Calculated properties

| Formula | Space group | Case | Method | Remark | Result |
|---|---|---|---|---|---|
| aragonite (calcium carbonate) | - | Li(Ca), growth conditions giving the lowest defect formation energy | r²SCAN with HSE06 band edges | further charges may be stable | formation energy with Fermi level in mid gap 0.09 eV |
| Ca2Ir2InGa3 | Cm | - | DFT (r2SCAN) | - | mean Bader basin volume (Ca) 13.8 Å³; mean Bader basin volume (Ir) 26.4 Å³; mean Bader basin volume (In) 23.5 Å³; mean Bader basin volume (Ga) 18.8 Å³ |
| KNa2Au3SbP | R3m | (0001) plane strained biaxially by +0.8% | PET-OMat-S (machine-learned potential) | - | energy relative to the unstrained cell 0.374 meV/atom; mean in-plane stress, positive in tension 0.297 GPa |
| PtNi3S6 | R32 | - | DFT (r2SCAN) | - | volume 15.5 Å³ per atom |
| C4H4Cl6Ga2N2 | P2_1/c | - | r²SCAN+rVV10 | - | electrons per atom (filled shells, Ga 4s) 0.8; band centre from the valence band top (filled shells, Ga 4s) -7.40 eV; electrons per atom (filled shells, Ga 4p) 0.9; band centre from the valence band top (filled shells, Ga 4p) -2.35 eV; electrons per atom (filled shells, C 2p) 2.7; band centre from the valence band top (filled shells, C 2p) -5.24 eV |
| YPdSb2 | P4/nmm | - | DFT (r2SCAN) | - | interband ε2 (3 eV) 12; interband ε2 (5 eV) 7.1 |
| Bi4(P2S6)3 | P2_1/c | - | r²SCAN+rVV10 | - | mean electron mass 0.77 electron masses |
| K2YPuO4 | P2/m | - | DFT (r2SCAN) | - | nearest neighbours (Y–O) 2.31 Å; nearest neighbours (Pu–O) 2.37 Å; nearest neighbours (K–O) 2.78 Å |
| AuPbBi | P3m1 | - | SCAN | doubtful: it includes the strain energy of another functional's geometry | energy of formation -0.08 eV per atom |
| Ca2PdZn4Ga3 | P-4m2 | - | DFT (r2SCAN) | - | mean Bader charge (Ca) 1.41 e; mean Bader charge (Pd) -0.78 e; mean Bader charge (Zn) -0.19 e; mean Bader charge (Ga) -0.44 e |
| ScHfGa4 | Immm | - | DFT (r2SCAN) | - | plasma frequency 4.63 eV; rms Fermi velocity 7.21 ×10⁵ m/s; resistivity times mean free path 17.3 ×10⁻¹⁶ Ω m²; lowest plasma frequency 3.37 eV; highest plasma frequency 6.41 eV; resistivity times mean free path along best axis 9.34 ×10⁻¹⁶ Ω m² |
| Ti2VO3(PO4) | P1 | - | r²SCAN+U and HSE06 | - | largest longitudinal e 1.40 C/m²; largest longitudinal d 8.6 pC/N; largest shear d 12.3 pC/N; size of hydrostatic d 3.7 pC/N; largest longitudinal g 74.9 mV m/N; largest thickness coupling k2 7.3 % |
| Sr3CuNb2O9 | C2/m | - | DFT (r2SCAN) | - | distance to the next valence band of its spin 0.33 eV |
| Ti6O | Cmmm | - | DFT (r2SCAN) | - | field gradient Vzz (O) 1.46 ×10²¹ V/m²; field gradient's asymmetry (O) 0.20; quadrupole coupling size (O) 0.905 MHz; highest NQR line (O) 0.269 MHz |
| Sc3Mg3PdAu2 | P-62m | - | DFT (r2SCAN) | - | permittivity at 633 nm (ε1) -8.8; permittivity at 633 nm (ε2) 13 |
| Sc2Se3 | C2/m | - | DFT (LDA) | - | hole mass (harmonic mean over directions) 0.577 m_e; shear modulus (Hill average) 31.18 GPa; Young's modulus (Hill average) 80.27 GPa; Poisson's ratio (Hill average) 0.287; longitudinal speed of sound in a polycrystal 4.674 km/s |